Computed values

With DFT (r2SCAN), we obtain for ScGeO2(BO3) (Cc) a cell volume V of 320.6 Å³ and a number of formula units Z of 4.
With r2SCAN+rVV10, we obtain for AgPb3Se4 (I4/mcm) a cell volume V (32 atoms) of 869.4 Å³ and a volume per atom of 27.17 Å³.
With BEEF-vdW, we obtain for Rb2CuVS4 (Fddd) a cell volume V of 1825 Å³, a number of atoms in the cell of 64 and a volume per atom of 28.52 Å³.
With DFT (r2SCAN), we obtain for Sc2NiSi (Amm2) a cell volume V (Z = 2) of 139.6 Å³.
With DFT (PBEsol), we obtain for ScBi2S4I (P4/mmm) a cell volume V (8 atoms) of 260.3 Å³.
With PBEsol+U+D3(BJ)-ATM, we obtain for Cd6ZrO8 (Fm-3m) a cell volume V of 804.6 Å³ and a number of atoms in the cell of 60.
Calculations on Er2MgIr3 (P4/mmm) with DFT (r2SCAN) yield a cell volume V (6 atoms) of 106.0 Å³.
Calculations on Ti10Sn3Sb3 (P-62m) with DFT (PBEsol) yield a cell volume V (16 atoms) of 294.6 Å³.